Calculated properties

formula	space group	system	theory	remark	result
ordered Ge₀.₅Si₀.₅	P6₃mc	-	HSE06	-	calculated direct gap Eg^dir 1.32 eV
Pd₄Pt₃Ti	Immm	-	r²SCAN	-	resistivity–mean free path product along the worst axis 20.9 ×10⁻¹⁶ Ω m²
MgRhNiIn	F-43m	(110) surface, 6.6 Å film	vdW-DF3-opt1	-	density of states N(E) averaged over approximately EF ± 0.2 eV 0.444 states/eV per atom
Si₄Ti₂V₃	P2₁/c	-	r²SCAN	-	EFG Vzz (Ti) 1.18 ×10²¹ V/m²; ηQ(Ti) 0.48; Ti quadrupolar coupling constant CQ (absolute value) 7.04 MHz; highest pure quadrupole resonance frequency of titanium 1.47 MHz
PdSnTb	Pnma	-	r²SCAN	metallic, and in good metals electrons carry most of the heat	electronic part of the thermal conductivity at room temperature derived from the electrical resistivity via the W–F law 18 W m-1 K-1; Pugh's ductility index (B/G) 2.46; longitudinal speed of sound 4.02 km s⁻¹; shear-wave speed cs 2.06 km s⁻¹; mean sound speed 2.31 km s⁻¹; characteristic Debye temperature Θ 245 K; minimum lattice thermal conductivity κ_min 0.58 W m-1 K-1
MgAl2S4	Pnma	S on Al's site, site 4c at 0.41 0.25 0.91	r2SCAN with HSE06 band edges	-	FWHM at room temperature of the luminescence from electron capture by a centre of charge 0 0.43 eV
BaCaRu2Ge2	P4mm	-	r²SCAN	-	electron occupation of the 4p subshell per germanium atom 3.1; DOS-weighted average of E − EF over occupied Ge 4p states -2.89 eV
NdZn(110) contact on hexagonal GaN(11-20)	-	-	r2SCAN+rVV10 with HSE06 band edges	this method failed a lab check: a barrier's change between two metals on one substrate; 4f levels left out	Schottky barrier Φn 1.07 eV; Schottky barrier Φp 2.13 eV
Hf₂N₂Se	P6₃/mmc	holes in the valence band	r2SCAN with spin–orbit coupling	The undoped crystal's own electrons and holes change the coefficient by 10 μV/K or more up to 10¹⁸ per cm³ at 900 K, and the second set's often at heavier doping and lower temperature too. Those values hang on the gap, and on giving electrons and holes the same relaxation time. r2SCAN usually makes a gap too narrow	maximum power factor divided by relaxation time at room temperature 4.7 ×10¹⁰ W/(m K² s); maximum power factor divided by relaxation time at 600 K 14 ×10¹⁰ W/(m K² s); maximum power factor divided by relaxation time at 900 K 26 ×10¹⁰ W/(m K² s)
β-BO₇PZn₃	-	-	r²SCAN	-	electron effective mass 0.46 m0
CsPtS₂	Cmcm	-	r2SCAN+rVV10 shifted to the HSE06 gap	-	calculated absorption onset relative to the band gap 0.03 eV; absorption threshold for vertical transitions at α = 10 μm⁻¹ 0.82 eV; ideal solar conversion efficiency of a 0.5 micron thick PV cell without phonon-assisted absorption 24.7 %
MgCoMnF6	P-31c	-	r2SCAN+U	-	Curie temperature 41 K; mean-field estimate of the ordering temperature 57 K; Weiss temperature θW -52 K; magnon bandwidth 10 meV; spin wave stiffness D 68 meV Å²; exchange stiffness 0.51 pJ/m